r²SCAN+rVV10 run on SrCa2Se3 (space group P-3m1) finished: vib. entropy (50 K) = 21.6 J/(mol K), vib. entropy (100 K) = 76.2 J/(mol K), vib. entropy (200 K) = 161.4 J/(mol K), vib. entropy (298 K) = 217.8 J/(mol K), vib. entropy (600 K) = 319.8 J/(mol K), vib. entropy (1000 K) = 396.0 J/(mol K)
r2SCAN run on Ca₂CrN₃ (space group P-1) finished: vib. entropy (50 K) = 4.8 J/(mol K), vib. entropy (100 K) = 24.6 J/(mol K), vib. entropy (200 K) = 72.0 J/(mol K), vib. entropy (298 K) = 112.8 J/(mol K), vib. entropy (600 K) = 201.0 J/(mol K), vib. entropy (1000 K) = 273.6 J/(mol K)
r²SCAN+rVV10 run on δ-GaSe (space group P6₃mc) finished: vib. entropy (50 K) = 9.8 J/(mol K), vib. entropy (100 K) = 26.2 J/(mol K), vib. entropy (200 K) = 52.8 J/(mol K), vib. entropy (298 K) = 71.0 J/(mol K), vib. entropy (600 K) = 104.8 J/(mol K), vib. entropy (1000 K) = 130.0 J/(mol K); vs experiment: GaSe (phase not stated): standard entropy = 70.4 J/(mol K) (single crystal, 298.15 K, from heat capacity)
r2SCAN run on Ag₆SiO₄(SeO₄) (space group I4₁/amd) finished: vib. entropy (50 K) = 67 J/(mol K), vib. entropy (100 K) = 174 J/(mol K), vib. entropy (200 K) = 336 J/(mol K), vib. entropy (298 K) = 454 J/(mol K), vib. entropy (600 K) = 698 J/(mol K), vib. entropy (1000 K) = 893 J/(mol K)